DFT results

LuPdAs (P63/mmc); a learned potential, quasi-harmonic to first order, on a structure that the potential relaxed and DFT didn't; mean linear thermal expansivity at 300 K calculated with a machine-learned force field (MLFF): 11.8 ppm/°C; linear thermal expansivity α averaged over 300–1000 K with a machine-learned force field: 12.0 ppm/°C; average Grüneisen parameter at 300 K from a machine-learning potential: 1.90; thermal pressure coefficient at 300 K from a machine-learning potential: 4.03 MPa/K; linear thermal expansion coefficient along the a axis at 300 K from a machine-learning potential: 10.2 ppm/°C; coefficient of thermal expansion in the b direction at 300 K calculated with a machine learning interatomic potential: 10.2 ppm/°C
NaAgTe (#129); a learned potential, quasi-harmonic to first order, on a structure that the potential relaxed and DFT didn't; mean linear thermal expansivity at 300 K calculated with a machine-learned force field (MLFF): 29.7 ppm/°C; average Grüneisen parameter at 300 K from a machine-learning potential: 1.81; thermal pressure coefficient at 300 K from a machine-learning potential: 2.93 MPa/K; linear thermal expansion coefficient along the a axis at 300 K from a machine-learning potential: 38.0 ppm/°C; coefficient of thermal expansion in the b direction at 300 K calculated with a machine learning interatomic potential: 38.0 ppm/°C; αc (300 K, MLIP): 13.0 ppm/°C